Computed values

Calculations on bismuth oxyselenide (Bi2O2Se) (space group C2/c, #15) with HSE06 + spin-orbit coupling yield a relaxation-time-normalized electrical conductivity of the undoped crystal along its most conductive axis at 900 K of 0.0041 ×10¹⁸ per Ω m s, a second-largest eigenvalue of the σ/τ tensor at zero doping and 900 K of 0.0021 ×10¹⁸ per Ω m s and an undoped electrical conductivity normalised by relaxation time τ (third principal axis, 900 K) of 0.0014 ×10¹⁸ per Ω m s.
Calculations on InSb2S4F (space group C2/m, #12) with HSE06 + spin-orbit coupling yield a relaxation-time-normalized electrical conductivity of the undoped crystal along its most conductive axis at 900 K of 0.00010 ×10¹⁸ per Ω m s, a second-largest eigenvalue of the σ/τ tensor at zero doping and 900 K of 9e-05 ×10¹⁸ per Ω m s and an undoped electrical conductivity normalised by relaxation time τ (third principal axis, 900 K) of 4.9e-05 ×10¹⁸ per Ω m s.
Calculations on HfZr2Pd4As4 (space group Pm) with r²SCAN + spin-orbit coupling (remark: The undoped crystal's own electrons and holes change the coefficient by 10 μV/K or more up to 10²⁰ per cm³ at 300 K, up to 10²¹ at 600 K and up to 10²¹ at 900 K, and the second set's often at heavier doping and lower temperature too. Those values, of which some even have their sign reversed, hang on the overlap, and on giving electrons and holes the same relaxation time. r2SCAN can close a real gap. HSE06 gives these bands no gap) yield a relaxation-time-normalized electrical conductivity of the undoped crystal at room temperature of 18 ×10¹⁸ per Ω m s, a relaxation-time-normalized electrical conductivity of the undoped crystal at 600 K of 21 ×10¹⁸ per Ω m s and a relaxation-time-normalized electrical conductivity of the undoped crystal at 900 K of 23 ×10¹⁸ per Ω m s.
With r²SCAN + spin-orbit coupling, we obtain for CuZn2InSe4 (copper zinc indium selenide) (space group I-42m, #121) (remark: The undoped crystal's own electrons and holes change the coefficient by 10 μV/K or more up to 10¹⁸ per cm³ at 600 K and up to 10¹⁹ at 900 K, and the second set's often at heavier doping and lower temperature too. Those values, of which some even have their sign reversed, hang on the gap, and on giving electrons and holes the same relaxation time. r2SCAN usually makes a gap too narrow. HSE06 gives these bands a gap of 1.37 eV) an intrinsic σ/τ along the a axis at 600 K of 0.0084 ×10¹⁸ per Ω m s, an intrinsic σ/τ along the a axis at 900 K of 0.14 ×10¹⁸ per Ω m s, a ratio of c-axis electrical conductivity to relaxation time at 600 K without doping of 0.0073 ×10¹⁸ per Ω m s and a ratio of c-axis electrical conductivity to relaxation time at 900 K without doping of 0.12 ×10¹⁸ per Ω m s.
Calculations on ZrTi2Ni4Sb4 (zirconium titanium nickel antimonide) (space group I-42m, #121) with r²SCAN + spin-orbit coupling (remark: The undoped crystal's own electrons and holes change the coefficient by 10 μV/K or more up to 10¹⁸ per cm³ at 600 K and up to 10¹⁹ at 900 K, and the second set's often at heavier doping and lower temperature too. Those values, of which some even have their sign reversed, hang on the gap, and on giving electrons and holes the same relaxation time. HSE06 gives these bands a gap of 0.92 eV) yield an intrinsic σ/τ along the a axis at 600 K of 0.0059 ×10¹⁸ per Ω m s, an intrinsic σ/τ along the a axis at 900 K of 0.14 ×10¹⁸ per Ω m s, a ratio of c-axis electrical conductivity to relaxation time at 600 K without doping of 0.011 ×10¹⁸ per Ω m s and a ratio of c-axis electrical conductivity to relaxation time at 900 K without doping of 0.24 ×10¹⁸ per Ω m s.
Calculations on Fe3C-type Pd3Si with r²SCAN + spin-orbit coupling (remark: The undoped crystal's own electrons and holes change the coefficient by 10 μV/K or more up to 10²¹ per cm³ at 300 K, up to 10²¹ at 600 K and up to 10²¹ at 900 K, and the second set's often at heavier doping and lower temperature too. Those values, of which some even have their sign reversed, hang on the overlap, and on giving electrons and holes the same relaxation time) yield a relaxation-time-normalized electrical conductivity of the undoped crystal at room temperature of 140 ×10¹⁸ per Ω m s, a relaxation-time-normalized electrical conductivity of the undoped crystal at 600 K of 150 ×10¹⁸ per Ω m s and a relaxation-time-normalized electrical conductivity of the undoped crystal at 900 K of 150 ×10¹⁸ per Ω m s.
With r²SCAN + spin-orbit coupling, we obtain for SnHgAg2TeS3 (space group Cm, #8) (remark: The undoped crystal's own electrons and holes change the coefficient by 10 μV/K or more up to 10¹⁹ per cm³ at 300 K, up to 10²⁰ at 600 K and up to 10²⁰ at 900 K, and the second set's often at heavier doping and lower temperature too. Those values, of which some even have their sign reversed, hang on the gap, and on giving electrons and holes the same relaxation time. r2SCAN usually makes a gap too narrow. HSE06 gives these bands a gap of 0.66 eV) a relaxation-time-normalized electrical conductivity of the undoped crystal along its most conductive axis at room temperature of 0.19 ×10¹⁸ per Ω m s, a relaxation-time-normalized electrical conductivity of the undoped crystal along its most conductive axis at 600 K of 1.4 ×10¹⁸ per Ω m s, a relaxation-time-normalized electrical conductivity of the undoped crystal along its most conductive axis at 900 K of 3.3 ×10¹⁸ per Ω m s, a second-largest eigenvalue of the σ/τ tensor at zero doping and 300 K of 0.13 ×10¹⁸ per Ω m s, a second-largest eigenvalue of the σ/τ tensor at zero doping and 600 K of 1.0 ×10¹⁸ per Ω m s and a second-largest eigenvalue of the σ/τ tensor at zero doping and 900 K of 2.4 ×10¹⁸ per Ω m s.
With HSE06 + spin-orbit coupling, we obtain for Ba3SrSi2 (barium strontium silicide) (space group Pmc2_1, #26) an intrinsic σ/τ along the a axis at room temperature of 1.6e-05 ×10¹⁸ per Ω m s, an intrinsic σ/τ along the a axis at 600 K of 0.014 ×10¹⁸ per Ω m s, an intrinsic σ/τ along the a axis at 900 K of 0.18 ×10¹⁸ per Ω m s, a ratio of b-axis electrical conductivity to relaxation time at room temperature without doping of 8e-06 ×10¹⁸ per Ω m s, a ratio of b-axis electrical conductivity to relaxation time at 600 K without doping of 0.0089 ×10¹⁸ per Ω m s and a ratio of b-axis electrical conductivity to relaxation time at 900 K without doping of 0.13 ×10¹⁸ per Ω m s.
Calculations on antiperovskite AlEr3C with HSE06 yield a relaxation-time-normalized electrical conductivity of the undoped crystal at room temperature of 22 ×10¹⁸ per Ω m s, a relaxation-time-normalized electrical conductivity of the undoped crystal at 600 K of 24 ×10¹⁸ per Ω m s and a relaxation-time-normalized electrical conductivity of the undoped crystal at 900 K of 28 ×10¹⁸ per Ω m s.
With HSE06 + spin-orbit coupling, we obtain for Ag2GeTe2S (space group Cmc2_1, #36) an intrinsic σ/τ along the a axis at 600 K of 0.0084 ×10¹⁸ per Ω m s, an intrinsic σ/τ along the a axis at 900 K of 0.10 ×10¹⁸ per Ω m s, a ratio of b-axis electrical conductivity to relaxation time at 600 K without doping of 0.0082 ×10¹⁸ per Ω m s, a ratio of b-axis electrical conductivity to relaxation time at 900 K without doping of 0.097 ×10¹⁸ per Ω m s, a ratio of c-axis electrical conductivity to relaxation time at 600 K without doping of 0.017 ×10¹⁸ per Ω m s and a ratio of c-axis electrical conductivity to relaxation time at 900 K without doping of 0.18 ×10¹⁸ per Ω m s.
Calculations on calcium triphosphide (CaP3) (space group P-1, #2) with r²SCAN + spin-orbit coupling (remark: The undoped crystal's own electrons and holes change the coefficient by 10 μV/K or more up to 10¹⁹ per cm³ at 300 K, up to 10²⁰ at 600 K and up to 10²⁰ at 900 K, and the second set's often at heavier doping and lower temperature too. Those values, of which some even have their sign reversed, hang on the gap, and on giving electrons and holes the same relaxation time. r2SCAN usually makes a gap too narrow. HSE06 gives these bands a gap of 0.33 eV) yield a relaxation-time-normalized electrical conductivity of the undoped crystal along its most conductive axis at room temperature of 1.5 ×10¹⁸ per Ω m s, a relaxation-time-normalized electrical conductivity of the undoped crystal along its most conductive axis at 600 K of 3.4 ×10¹⁸ per Ω m s, a relaxation-time-normalized electrical conductivity of the undoped crystal along its most conductive axis at 900 K of 5.8 ×10¹⁸ per Ω m s, a second-largest eigenvalue of the σ/τ tensor at zero doping and 300 K of 0.53 ×10¹⁸ per Ω m s, a second-largest eigenvalue of the σ/τ tensor at zero doping and 600 K of 1.8 ×10¹⁸ per Ω m s and a second-largest eigenvalue of the σ/τ tensor at zero doping and 900 K of 3.8 ×10¹⁸ per Ω m s.
Calculations on ReTeS (space group F-43m, #216) with HSE06 + spin-orbit coupling yield a relaxation-time-normalized electrical conductivity of the undoped crystal at room temperature of 0.00057 ×10¹⁸ per Ω m s, a relaxation-time-normalized electrical conductivity of the undoped crystal at 600 K of 0.10 ×10¹⁸ per Ω m s and a relaxation-time-normalized electrical conductivity of the undoped crystal at 900 K of 0.82 ×10¹⁸ per Ω m s.
With r²SCAN + spin-orbit coupling, we obtain for YZnGe (space group P63/mmc) (remark: The undoped crystal's own electrons and holes change the coefficient by 10 μV/K or more up to 10²¹ per cm³ at 300 K, up to 10²¹ at 600 K and up to 10²¹ at 900 K, and the second set's often at heavier doping and lower temperature too. Those values, of which some even have their sign reversed, hang on the overlap, and on giving electrons and holes the same relaxation time. r2SCAN can close a real gap. HSE06 gives these bands no gap) an intrinsic σ/τ along the a axis at room temperature of 180 ×10¹⁸ per Ω m s, an intrinsic σ/τ along the a axis at 600 K of 180 ×10¹⁸ per Ω m s, an intrinsic σ/τ along the a axis at 900 K of 180 ×10¹⁸ per Ω m s, a ratio of c-axis electrical conductivity to relaxation time at room temperature without doping of 92 ×10¹⁸ per Ω m s, a ratio of c-axis electrical conductivity to relaxation time at 600 K without doping of 92 ×10¹⁸ per Ω m s and a ratio of c-axis electrical conductivity to relaxation time at 900 K without doping of 91 ×10¹⁸ per Ω m s.
Calculations on palladium sulfite (PdSO3) (space group P2_1/m, #11) with r²SCAN + spin-orbit coupling (remark: The undoped crystal's own electrons and holes change the coefficient by 10 μV/K or more up to 10¹⁹ per cm³ at 900 K, and the second set's often at heavier doping and lower temperature too. Those values hang on the gap, and on giving electrons and holes the same relaxation time. r2SCAN usually makes a gap too narrow. HSE06 gives these bands a gap of 2.38 eV) yield a relaxation-time-normalized electrical conductivity of the undoped crystal along its most conductive axis at 600 K of 0.00082 ×10¹⁸ per Ω m s, a relaxation-time-normalized electrical conductivity of the undoped crystal along its most conductive axis at 900 K of 0.045 ×10¹⁸ per Ω m s, a second-largest eigenvalue of the σ/τ tensor at zero doping and 600 K of 0.00067 ×10¹⁸ per Ω m s, a second-largest eigenvalue of the σ/τ tensor at zero doping and 900 K of 0.040 ×10¹⁸ per Ω m s, an undoped electrical conductivity normalised by relaxation time τ (third principal axis, 600 K) of 4.5e-05 ×10¹⁸ per Ω m s and an undoped electrical conductivity normalised by relaxation time τ (third principal axis, 900 K) of 0.0020 ×10¹⁸ per Ω m s.
With HSE06 + spin-orbit coupling, we obtain for CaAgAs (calcium silver arsenide) (space group P-62m, #189) an intrinsic σ/τ along the a axis at room temperature of 0.31 ×10¹⁸ per Ω m s, an intrinsic σ/τ along the a axis at 600 K of 1.1 ×10¹⁸ per Ω m s, an intrinsic σ/τ along the a axis at 900 K of 2.0 ×10¹⁸ per Ω m s, a ratio of c-axis electrical conductivity to relaxation time at room temperature without doping of 1.2 ×10¹⁸ per Ω m s, a ratio of c-axis electrical conductivity to relaxation time at 600 K without doping of 3.6 ×10¹⁸ per Ω m s and a ratio of c-axis electrical conductivity to relaxation time at 900 K without doping of 5.7 ×10¹⁸ per Ω m s.
Calculations on AgBiO3 (space group R-3) with r²SCAN + spin-orbit coupling (remark: The undoped crystal's own electrons and holes change the coefficient by 10 μV/K or more up to 10²¹ per cm³ at 300 K, up to 10²¹ at 600 K and up to 10²¹ at 900 K, and the second set's often at heavier doping and lower temperature too. Those values, of which some even have their sign reversed, hang on the overlap, and on giving electrons and holes the same relaxation time. r2SCAN can close a real gap. HSE06 gives these bands no gap) yield a relaxation-time-normalized electrical conductivity of the undoped crystal at room temperature of 12 ×10¹⁸ per Ω m s, a relaxation-time-normalized electrical conductivity of the undoped crystal at 600 K of 20 ×10¹⁸ per Ω m s and a relaxation-time-normalized electrical conductivity of the undoped crystal at 900 K of 28 ×10¹⁸ per Ω m s.
With HSE06 + spin-orbit coupling, we obtain for BiSr4SbO (space group I4mm, #107) an intrinsic σ/τ along the a axis at 600 K of 8.8e-05 ×10¹⁸ per Ω m s, an intrinsic σ/τ along the a axis at 900 K of 0.0059 ×10¹⁸ per Ω m s, a ratio of c-axis electrical conductivity to relaxation time at 600 K without doping of 1.7e-05 ×10¹⁸ per Ω m s and a ratio of c-axis electrical conductivity to relaxation time at 900 K without doping of 0.0013 ×10¹⁸ per Ω m s.
With HSE06 + spin-orbit coupling, we obtain for Ba2HfS4 (barium hafnium sulfide) (space group I4/mmm, #139) an intrinsic σ/τ along the a axis at 900 K of 0.0011 ×10¹⁸ per Ω m s and a ratio of c-axis electrical conductivity to relaxation time at 900 K without doping of 0.00018 ×10¹⁸ per Ω m s.
With HSE06 + spin-orbit coupling, we obtain for SrSe2 (strontium selenide) (space group I4/mcm, #140) an intrinsic σ/τ along the a axis at 900 K of 0.0019 ×10¹⁸ per Ω m s and a ratio of c-axis electrical conductivity to relaxation time at 900 K without doping of 0.00027 ×10¹⁸ per Ω m s.
Calculations on AgAsSe2 (space group R-3m, #166) with r²SCAN + spin-orbit coupling (remark: The undoped crystal's own electrons and holes change the coefficient by 10 μV/K or more up to 10¹⁹ per cm³ at 300 K, up to 10²⁰ at 600 K and up to 10²⁰ at 900 K, and the second set's often at heavier doping and lower temperature too. Those values, of which some even have their sign reversed, hang on the gap, and on giving electrons and holes the same relaxation time. r2SCAN usually makes a gap too narrow. HSE06 gives these bands a gap of 0.36 eV) yield a relaxation-time-normalized electrical conductivity of the undoped crystal at room temperature of 1.0 ×10¹⁸ per Ω m s, a relaxation-time-normalized electrical conductivity of the undoped crystal at 600 K of 9.2 ×10¹⁸ per Ω m s and a relaxation-time-normalized electrical conductivity of the undoped crystal at 900 K of 25 ×10¹⁸ per Ω m s.
Calculations on CaAuScSe3 (calcium gold scandium selenide) (space group P2_1/m, #11) with r²SCAN + spin-orbit coupling (remark: The undoped crystal's own electrons and holes change the coefficient by 10 μV/K or more up to 10¹⁹ per cm³ at 300 K, up to 10²⁰ at 600 K and up to 10²⁰ at 900 K, and the second set's often at heavier doping and lower temperature too. Those values hang on the gap, and on giving electrons and holes the same relaxation time. r2SCAN usually makes a gap too narrow. HSE06 gives these bands a gap of 0.18 eV) yield an undoped electrical conductivity normalised by relaxation time τ (third principal axis, 300 K) of 0.36 ×10¹⁸ per Ω m s, an undoped electrical conductivity normalised by relaxation time τ (third principal axis, 600 K) of 0.69 ×10¹⁸ per Ω m s and an undoped electrical conductivity normalised by relaxation time τ (third principal axis, 900 K) of 0.93 ×10¹⁸ per Ω m s.
With r²SCAN + spin-orbit coupling, we obtain for lanthanum diarsenide (LaAs2) (space group P2_1/c, #14) (remark: The undoped crystal's own electrons and holes change the coefficient by 10 μV/K or more up to 10¹⁸ per cm³ at 300 K, up to 10¹⁹ at 600 K and up to 10²⁰ at 900 K, and the second set's often at heavier doping and lower temperature too. Those values, of which some even have their sign reversed, hang on the gap, and on giving electrons and holes the same relaxation time. r2SCAN usually makes a gap too narrow. HSE06 gives these bands a gap of 0.37 eV) an undoped electrical conductivity normalised by relaxation time τ (third principal axis, 300 K) of 0.0027 ×10¹⁸ per Ω m s, an undoped electrical conductivity normalised by relaxation time τ (third principal axis, 600 K) of 0.15 ×10¹⁸ per Ω m s and an undoped electrical conductivity normalised by relaxation time τ (third principal axis, 900 K) of 0.82 ×10¹⁸ per Ω m s.
With HSE06 + spin-orbit coupling, we obtain for BiSbTe (space group Pnma, #62) an intrinsic σ/τ along the a axis at room temperature of 7.1 ×10¹⁸ per Ω m s, an intrinsic σ/τ along the a axis at 600 K of 12 ×10¹⁸ per Ω m s, an intrinsic σ/τ along the a axis at 900 K of 19 ×10¹⁸ per Ω m s, a ratio of b-axis electrical conductivity to relaxation time at room temperature without doping of 12 ×10¹⁸ per Ω m s, a ratio of b-axis electrical conductivity to relaxation time at 600 K without doping of 22 ×10¹⁸ per Ω m s and a ratio of b-axis electrical conductivity to relaxation time at 900 K without doping of 34 ×10¹⁸ per Ω m s.
With r²SCAN + spin-orbit coupling, we obtain for TiAg2BaSe3S (space group P1, #1) (remark: The undoped crystal's own electrons and holes change the coefficient by 10 μV/K or more up to 10¹⁸ per cm³ at 900 K, and the second set's often at heavier doping and lower temperature too. Those values hang on the gap, and on giving electrons and holes the same relaxation time. r2SCAN usually makes a gap too narrow. HSE06 gives these bands a gap of 1.33 eV) a relaxation-time-normalized electrical conductivity of the undoped crystal along its most conductive axis at 600 K of 0.0072 ×10¹⁸ per Ω m s, a relaxation-time-normalized electrical conductivity of the undoped crystal along its most conductive axis at 900 K of 0.13 ×10¹⁸ per Ω m s, a second-largest eigenvalue of the σ/τ tensor at zero doping and 600 K of 0.0044 ×10¹⁸ per Ω m s, a second-largest eigenvalue of the σ/τ tensor at zero doping and 900 K of 0.088 ×10¹⁸ per Ω m s, an undoped electrical conductivity normalised by relaxation time τ (third principal axis, 600 K) of 0.0034 ×10¹⁸ per Ω m s and an undoped electrical conductivity normalised by relaxation time τ (third principal axis, 900 K) of 0.071 ×10¹⁸ per Ω m s.